Computed values

Within HSE06, Ag2CuSbS4 (space group I-4, #82) is found to have a magnetic moment of 0.00 μB per formula unit.
Zn16Hf7WO32 (space group C2/m, #12) was studied in r²SCAN (remark: the magnetic order is undecided), where its magnetic moment equals 2.00 μB per formula unit.
ReTiMoS6 (space group P3m1, #156) was studied in HSE06+D3(BJ) (remark: doubtful: the cell isn't fully relaxed; another spin order may be lower), where its magnetic moment equals 0.58 μB per formula unit.
Within PBE, Na3YCl6 (space group R-3, #148) is found to have a magnetic moment of 0.00 μB per formula unit.
MnIr3O4F6 (space group Fm-3m, #225) was studied in r²SCAN (remark: another spin order may be lower), where its magnetic moment equals 5.00 μB per formula unit.
Li2PaCl6 (space group P-31c) was studied in r2SCAN+rVV10 (remark: the magnetic order is undecided), where its magnetic moment equals 1.00 μB per formula unit.
BaY2NiO5 (space group Immm, #71) was studied in r2SCAN+U+rVV10, where its magnetic moment equals 0.00 μB per formula unit.
CrMnPt6 (space group P4/mmm, #123) was studied in r²SCAN (remark: the magnetic order is undecided), where its magnetic moment equals 0.00 μB per formula unit.
CeSiI (space group P-3m1, #164) was studied in r2SCAN+rVV10, where its magnetic moment equals 0.00 μB per formula unit.
Sr6Y3Cu8FeO22 (space group P2/m) was studied in r2SCAN+U, where its magnetic moment equals 0.00 μB per formula unit.
Within OFR2, SrMnRhGe2 (space group I-4m2) (remark: other calculations of this phase find no net moment) is found to have a magnetic moment of 2.52 μB per formula unit.
FeF3 (space group R-3) was studied in HSE06, where its magnetic moment equals 0.00 μB per formula unit.